Computed values

Task: estimate the r2SCAN meta-GGA result for LaSi on a GaAs(110) substrate.
Answer: interface energy E$_{int}$ -0.97 J/m^2

Q: What does r2SCAN meta-GGA give for PtAl2 on H-terminated diamond(111)?
A: The interface energy E$_{int}$ is 0.27 J/m^2.

Task: estimate the r2SCAN meta-GGA result for CaSi on a Si(100) substrate, with segregated Ga.
Answer: interface energy E$_{int}$ 0.53 J/m^2

Q: What does r2SCAN meta-GGA give for Zr$_6$FeAl$_2$ on an AlGaN$_2$(0001) substrate?
A: The interface energy E$_{int}$ is -0.06 J/m^2.

Q: What does r2SCAN meta-GGA give for PdCu$_3$ on a GaN(10-10) substrate?
A: The interface energy E$_{int}$ is 1.75 J/m^2.

Q: What does r2SCAN meta-GGA give for NiAl on an InP(110) substrate?
A: The interface energy E$_{int}$ is 1.23 J/m^2.

Task: estimate the r2SCAN meta-GGA result for ErSi on a Si(110) substrate, with segregated Cl.
Answer: interface energy E$_{int}$ 0.60 J/m^2

Task: estimate the r2SCAN meta-GGA result for ScIn3 on AlN(10-10).
Answer: interface energy E$_{int}$ 1.76 J/m^2